Computed values

Task: estimate the r²SCAN result for SrGa3 in P63/mmc.
Answer: 4d-projected local density of states at the Fermi level per eV per strontium atom 0.58, 4s-projected local density of states at the Fermi level per eV per gallium atom 0.040 and 4p-projected local density of states at the Fermi level per eV per gallium atom 0.39

Q: What does r²SCAN give for Zn3Ir in Pmmn, No. 59?
A: The 5d-projected local density of states at the Fermi level per eV per iridium atom is 0.52 and the 3d-projected local density of states at the Fermi level per eV per zinc atom is 0.009.